Calculated properties

Q: What does DFT-PBEsol give for Sc2GaAl2N5 (R3m)?
A: The lowest optical phonon frequency at Γ (imaginary shown as negative) is 112.8 cm-1, the average ε∞ is 8.338, the κL perpendicular to c at 300 K is 11.74 W m-1 K-1 and the zero-frequency electronic refractive index (directional average) is 2.888.

Q: What does MACE-MPA-0 (machine-learned potential) give for TaMo2O8 (C2/m)?
A: The lowest optical phonon frequency at Γ (imaginary shown as negative) is -316.1 cm-1.

Q: What does DFT-PBEsol give for In5NP3As (Imm2)?
A: The lowest optical phonon frequency at Γ (imaginary shown as negative) is 43.45 cm-1, the isotropic average of the lattice thermal conductivity tensor at 300 K is 15.07 W m-1 K-1 and the average lattice thermal conductivity of the isotopically pure crystal at 300 K is 15.10 W m-1 K-1.

Task: estimate the DFT-PBEsol result for K2TeO2F4 (I4/m).
Answer: lowest optical phonon frequency at Γ (imaginary shown as negative) 87.88 cm-1

Q: What does DFT-r2SCAN give for Ga2Al3P3As2 (Imm2) (at 2 GPa)?
A: The lowest optical phonon frequency at Γ (imaginary shown as negative) is 83.55 cm-1, the average ε∞ is 8.470 and the zero-frequency electronic refractive index (directional average) is 2.910.

Q: What does DFT-PBEsol give for In3BP2Sb2 (Cm)?
A: The lowest optical phonon frequency at Γ (imaginary shown as negative) is -129.4 cm-1.

Task: estimate the DFT-r2SCAN result for MgCdHg2Te4 (P3m1).
Answer: lowest optical phonon frequency at Γ (imaginary shown as negative) 17.57 cm-1, isotropic average of the lattice thermal conductivity tensor at 300 K 1.239 W m-1 K-1, κL perpendicular to c at 300 K 1.430 W m-1 K-1, c-axis lattice thermal conductivity at 300 K 0.857 W m-1 K-1 and average lattice thermal conductivity of the isotopically pure crystal at 300 K 1.251 W m-1 K-1

Q: What does DFT-PBEsol give for Ca2Au3Si (R-3m)?
A: The lowest optical phonon frequency at Γ (imaginary shown as negative) is 45.84 cm-1.